Task: estimate the DFT-HSE06 result for KAg2PCl6 (R3).
Answer: volume of the unit cell (hexagonal axes) 952.6 Å³, number of formula units Z 3 and volume per atom 31.75 Å³